DFT results

| Crystal | Space group | Case | Method | Static permittivity, as AMSET was given it | Polar phonon's effective energy [meV] |
|---|---|---|---|---|---|
| tetragonal Cu2AlBS4 | I-4 | - | phonons at Γ and the response to a field (r²SCAN) | 8.5 | 56 |
| Ag2HgSiTe4 | I-4 | temperature: 600, bands: hse06, carriers: holes, doping: 19 | phonons at Γ and the response to a field (r²SCAN) | 15.5 | 10 |